First-principles data

- orthorhombic GaAl2PAs2 (#44): GFN1-xTB (tight binding) unit cell volume (Z = 2) 264.8 Å³, volume per atom 22.07 Å³
- monoclinic Ba4Ti6Si4O25 (#12): r²SCAN+U cell volume V (78 atoms) 1032 Å³
- monoclinic InGaBSb3 (#8): DFT-PBE cell volume V (24 atoms) 660.5 Å³
- Sr6Te4SSe (C2/m): DFT-r2SCAN cell volume 837.1 Å³, number of formula units Z 2
- tetragonal Ga2SiS (#122): r²SCAN-L unit cell volume (16 atoms) 345.4 Å³, volume per atom 21.59 Å³
- tetragonal Ag6HgGa (#123): DFT (LDA) cell volume 132.1 Å³, number of atoms in the cell 8, volume per atom 16.51 Å³
- hexagonal V3Pd4 (#191): OFR2 cell volume V (Z = 1) 97.17 Å³
- tetragonal NiSi2 (#123): PET-OMat-S (machine-learned potential) volume of the unit cell 39.36 Å³, number of atoms in the cell 3
- monoclinic W2Re2MoS6Se4 (#8): rev-vdW-DF2 unit cell volume (Z = 2) 567.0 Å³
- LiZn2GaAl (F222): r²SCAN+D3(BJ) unit cell volume (20 atoms) 339.3 Å³
- orthorhombic Ni4AlSi (#31): DFT-r2SCAN unit cell volume (Z = 2) 130.6 Å³
- hexagonal NaY2SeS2 (#194): DFT-r2SCAN unit-cell volume (12 atoms) 278.9 Å³, volume per atom 23.24 Å³